We ran PET-MAD-S 1.6 (machine-learned potential) on Au4AgSb [C2/m] (remark: doubtful: it relaxed to a cell whose proportions differ from the given one's by over 8%) and found that its shear modulus (Hill average) is 13.11 GPa, its Young's modulus (Hill average) is 37.79 GPa, its Poisson's ratio (Hill average) is 0.441, its longitudinal speed of sound in a polycrystal is 2.896 km/s, its transverse speed of sound in a polycrystal is 0.941 km/s and its elastic Debye temperature is 119.5 K.
We ran PET-OMat-S (machine-learned potential) on MoCuAl2 [P4/mmm] and found that its shear modulus (Hill average) is 74.93 GPa, its Young's modulus (Hill average) is 192.0 GPa, its elastic constant C11 is 205.4 GPa, its elastic constant C12 is 110.7 GPa, its elastic constant C13 is 116.6 GPa and its elastic constant C33 is 219.5 GPa.
When ScMnIr [Imma] is calculated with PET-OMat-S (machine-learned potential) (remark: doubtful: it relaxed to a cell whose proportions differ from the given one's by over 8%), the shear modulus (Hill average) is 71.61 GPa, the Young's modulus (Hill average) is 184.9 GPa, the Poisson's ratio (Hill average) is 0.291, the longitudinal speed of sound in a polycrystal is 4.883 km/s, the transverse speed of sound in a polycrystal is 2.650 km/s and the elastic Debye temperature is 350.4 K.
When TaNb2Cu2Al7 [Cm] is calculated with SevenNet-0 (machine-learned potential), the shear modulus (Hill average) is 38.43 GPa, the Young's modulus (Hill average) is 105.9 GPa, the Poisson's ratio (Hill average) is 0.378, the longitudinal speed of sound in a polycrystal is 5.669 km/s, the transverse speed of sound in a polycrystal is 2.511 km/s and the elastic Debye temperature is 338.4 K.